Calculated properties

* Pb₂SnSSe₂ (I4mm): r2SCAN cell volume per atom 28.1 Å³ per atom